Calculated properties

Q: What does r²SCAN+U give for barium niobium vanadium oxide (BaNbV2O8) in No. 12?
A: The magnetic moment on the niobium atom is 0.20 μ_B and the magnetic moment on the vanadium atom is 0.28 μ_B.

Task: estimate the r²SCAN result for the (101) surface of Ta-Mo-Ir compound Ta6MoIr in No. 139 (terminated by half a plane of Ta, with Ir beneath and, on the other side, terminated by half a plane of Ta, with Ta, Ta and Mo beneath).
Answer: mean E_surf 3.17 J/m² and average isotropic surface stress (positive = tensile) 2.8 N/m

Task: estimate the r²SCAN result for the (001) surface of Hf3Zr4TaC4N4 in No. 139.
Answer: surface energy γ 1.62 J/m²

Q: What does r²SCAN give for niobium gallium silicide (NbGaSi) in No. 43?
A: The magnetic moment per atom is 0.00 μ_B/atom.

Task: estimate the HSE result for LiTlInF6 in P312.
Answer: calculated bandgap 0.97 eV

Task: estimate the r²SCAN result for Zr6O in P-31c.
Answer: magnetic moment per atom 0.00 μ_B/atom

Q: What does r²SCAN with HSE06 band edges give for As on Al's site in α-Al2O3 in R-3c (in the growth that favours it most)?
A: The defect formation energy at the valence band maximum (q = -4) is 31.39 eV.

Q: What does r²SCAN, against HSE06's band edges give for Zn_i in yttrium iridium oxide (Y3IrO6) in No. 148?
A: The depth of the donor charge transition level from the CBM is 2.05 eV, the acceptor charge transition level referenced to the VBM is 1.80 eV and the energy separation between the deepest defect level and the nearest band edge is 1.80 eV.

Task: estimate the r²SCAN+rVV10 result for calcium niobium fluoride (CaNb2F12) in No. 5.
Answer: mean Ca on-site force constant 151 N/m, mean Nb on-site force constant 714 N/m and mean F on-site force constant 155 N/m

Task: estimate the HSE result for Fr5AgPoO2 in No. 123.
Answer: calculated bandgap 1.60 eV

Q: What does r²SCAN+rVV10 give for the (111) surface of magnesium molybdenum tin antimonide (Mg8MoSn7Sb16) in No. 81 (remark: may be polar)?
A: The surface energy γ is 0.63 J/m².

Q: What does SevenNet-0 (machine-learned potential) give for Sb2CrO2Te3 in No. 139 (lattice parameters set to Sb2CrO2Se3 values) (remark: without LO-TO splitting)?
A: The highest Γ-point phonon frequency is 400 1/cm.